Computed values

compound & symmetry & functional & result \\
\hline
Y2GeO5 & C2/c & DFT-r2SCAN & m_e* at 16° from the (100) plane normal 0.45 m₀; electron effective mass along the b axis 0.49 m₀; conduction-band effective mass at 16° from the c axis 0.53 m₀ \\
Y6P5Br & C2/m & DFT-r2SCAN & number of electrons in occupied 4d states per Y atom 2.0; occupied Y 4d band center relative to the Fermi level -3.59 eV; number of electrons in occupied 3p states per P atom 4.0; occupied P 3p band center relative to the Fermi level -3.18 eV; number of electrons in occupied 4p states per Br atom 5.3; occupied Br 4p band center relative to the Fermi level -6.85 eV \\